HfFe6Ge6 in #191 / r2SCAN / (ρλ)_max (worst transport axis) 88.5 ×10⁻¹⁶ Ω m²
Ca3Zn4Ge4 in #71 / r2SCAN / absorption cross section per particle volume (C_abs/V) for a small sphere immersed in water, 400 to 700 nm 8.9 μm²/μm³ / absorption cross section per particle volume (C_abs/V) for a small sphere immersed in water, 700 to 1350 nm 7.7 μm²/μm³